Simulation summary

RuPd₄Al₅ (space group P4/mmm) by DFT-r2SCAN -> lightness (L*) 78, redness (a*) 4, b* value 26, C* 26
Sc₂NiCu (space group P4/mmm) by DFT-r2SCAN -> lightness (L*) 65, redness (a*) 0.00, b* value 0.00, C* 0.00
Sc3Ni2Ge3 (space group Cmcm) by DFT-r2SCAN -> lightness (L*) 74, redness (a*) 0.00, b* value 3, C* 3
PdPt2Bi (space group Imma) by DFT-r2SCAN -> lightness (L*) 82, redness (a*) 1, b* value 0.00, C* 1
YPt₃Ga₂ (space group P6/mmm) by DFT-r2SCAN -> lightness (L*) 80, redness (a*) -5, b* value 10, C* 11
BaZn₂GaGe (space group I4mm) by DFT-r2SCAN -> lightness (L*) 76, redness (a*) 0.00, b* value -4, C* 4
Sr₂IrPt₃Sb₄ (space group P-4m2) by DFT-r2SCAN -> lightness (L*) 74, redness (a*) -1, b* value 12, C* 12
La₂ScPd₄Sn₃ (space group P-4m2) by DFT-r2SCAN -> lightness (L*) 73, redness (a*) 0.00, b* value 7, C* 7